Compound  Symmetry  Case  Functional  Remark  Result
Si-III  -  (001) biaxial strain, ε∥ = -2.4%, ε⊥ = 0  DFT-r2SCAN  -  strain energy Es 16.44 meV/atom; average in-plane normal stress (+ tensile, − compressive) -6.116 GPa
La2NiGeO6  C2/m  Si substituting for Ge, 1 in 4  DFT-PBEsol  not the ground state  ΔE_sub -3.04 eV
Hf3Pd3Al2  C2/m  (001) surface  DFT-r2SCAN  -  work function φ 4.33 eV
Ca4Pd3Sb8  P-4m2  -  r2SCAN+rVV10  -  ε″ (interband, 0.5 eV) 90; ε″ (interband, 0.75 eV) 58; ε″ (interband, 1 eV) 33; ε″ (interband, 1.25 eV) 20; ε″ (interband, 1.5 eV) 15; ε″ (interband, 2 eV) 8.0
Mg2NiO8Ta2  C2/c  at a temperature of 300 K  r2SCAN+U  -  intragranular κ_lat along the a axis (grain size 100 nm) 2.9 W/(m·K); intragranular κ_lat along the b axis (grain size 100 nm) 3.7 W/(m·K); lattice thermal conductivity κL of an individual 100 nm crystallite along the c axis 4.5 W/(m·K)
CuMgSe3Y  Cmcm  -  DFT-r2SCAN  -  energy above hull (E_hull) 104 meV/atom; atomisation energy per atom 4.23 eV/atom; mass per unit volume 5.23 g cm⁻³
Al2Ga2N3P  P3m1  -  DFT-HSE06  without LO-TO splitting  maximum zone-center phonon frequency (no LO-TO splitting) 755 cm-1
Cu2O3  Fdd2  at a temperature of 300 K  DFT-r2SCAN  -  median heat-carrier speed in the least thermally conductive direction 2.0 km s⁻¹; median relaxation time of heat-carrying phonons along the lowest-κ direction 23 ps
Au3Ni2Sr  P6/mmm  -  DFT-r2SCAN  doubtful: the cells may be in different spin or electronic states, so their differences needn't come from the stated change  mean density of states in a window of roughly ±0.2 eV centred on EF 0.493 states/eV per atom
C2Na3O6  Pnnm  -  DFT-r2SCAN  -  C 2p PDOS at EF (states/eV/C atom) 0.00; O 2p PDOS at EF (states/eV/O atom) 0.84
C2GaSc4Si  P-6m2  -  DFT-r2SCAN  -  ε″ (interband, 3 eV) 7.2; ε″ (interband, 5 eV) 8.3
YAgW2O8  P-1  -  DFT-r2SCAN  -  calculated smallest direct band-gap energy Eg,dir 2.28 eV; calculated energy gap including spin-orbit interaction 1.92 eV